DFT results

Task: estimate the DFT (r2SCAN) result for infinite-layer CaCuO<sub>2</sub>.
Answer: unit cell volume (Z = 1) 46.56 Å³ and volume per atom 11.64 Å³

Task: estimate the SevenNet-l3i5 (machine-learned potential) result for Cu2F3 in R-3c.
Answer: conventional cell volume (hexagonal axes, Z = 6) 356.5 Å³ and volume per atom 11.88 Å³

Task: estimate the HSEsol result for BaSn<sub>2</sub>Br<sub>6</sub> in P-31m.
Answer: cell volume V 338.4 Å³, number of formula units Z 1 and volume per atom 37.60 Å³

Task: estimate the r²SCAN+rVV10 result for BaSr<sub>2</sub>Mg<sub>6</sub>N<sub>6</sub> in P-31m.
Answer: unit cell volume (15 atoms) 220.5 Å³